compound & symmetry & case & method & result \\
\hline
Rb$_{3}$Ce$_{2}$ZrS$_{6}$ & C2/m & - & r2SCAN+rVV10 & V$_{zz}$(Zr) -4.75 ×10²¹ V/m²; Zr quadrupolar asymmetry parameter η$_{Q}$ 0.01; abs(C$_{Q}$) for Zr 20.2 MHz; position of the highest-frequency peak in the zirconium NQR spectrum 6.07 MHz \\
Mg$_{4}$SnO$_{5}$ & P2$_{1}$/c & - & r2SCAN+rVV10 & magnetic moment per atom 0.0 Bohr magnetons per atom \\
C$_{4}$H$_{8}$CaO$_{10}$P$_{2}$ & P2/c & - & r2SCAN+rVV10 shifted to the HSE06 gap & E$_{onset}$ (direct absorption, α = 1/μm) 7.27 eV; calculated absorption threshold measured from the band-gap energy 0.31 eV; E$_{onset}$ (direct absorption, α = 10/μm) 7.34 eV; α$_{direct}$ at λ = 589 nm 0.00 per μm; ideal solar cell efficiency for a 0.5 μm thick absorber with direct absorption only 0.0 % \\
UBi2Na2S6 & C2/m & - & r2SCAN+rVV10 & energy above the ground-state hull 24 meV/atom; cohesive energy 4.01 eV/atom; ρ$_{calc}$ 5.32 g/cm³; E$_{form}$ (SOC) -1.052 eV/atom \\
Ni5Ag & P4/mmm & - & MACE-MPA-0 (machine-learned potential) & cell volume per atom 12 Å^3/atom \\
ZrPt$_{8}$ & I4/mmm & on the lattice of WPt8 & GGA-PBEsol & frequency of the lowest Γ-point optical mode (negative values denote imaginary frequencies) 99.99 cm^-1 \\
Rb$_{2}$CuCl$_{3}$F & Amm2 & - & r2SCAN+U+rVV10 & V$_{zz}$(Rb) 2.52 ×10²¹ V/m²; Rb quadrupolar asymmetry parameter η$_{Q}$ 0.05; abs(C$_{Q}$) for Rb 8.13 MHz; position of the highest-frequency peak in the rubidium NQR spectrum 4.07 MHz; V$_{zz}$(Cu) -7.53 ×10²¹ V/m²; Cu quadrupolar asymmetry parameter η$_{Q}$ 0.31 \\
SrGa$_{3}$Al$_{9}$O$_{19}$ & P6$_{3}$/mmc & - & r²SCAN & in-plane (ab) hole effective mass 2.1 m0 \\
R-3m Cs2O(0001) on I4/mmm Ba2ZrO4(001) & - & - & r2SCAN+rVV10 & ideal work of separation (W$_{sep}$) 0.261 J m-2; shortest film–substrate distance 3.42 Å; interface dipole barrier -0.0524 eV \\
LaAuTe2 & Pnnm & - & TPSSh & calculated VBM–CBM gap 2.0 eV \\
Rb$_{2}$MnSe$_{3}$ & Cmcm & - & r2SCAN+rVV10 & plasma energy 0.90 eV; √⟨v_F²⟩ 3.21 ×10⁵ m/s; ρ$_{0}$ × λ 222 ×10⁻¹⁶ Ω m²; lowest plasma frequency ω$_{p}$ 0.11 eV; ħω_p (max) 1.52 eV; ρλ product along the best axis 80.3 ×10⁻¹⁶ Ω m² \\
Ra$_{2}$AuInO$_{4}$ & P4/mmm & -0.75% biaxial strain in the (110) plane & PET-MAD-S 1.6 (machine-learned potential) & frequency of the lowest Γ-point optical mode (negative values denote imaginary frequencies) 46.36 cm^-1 \\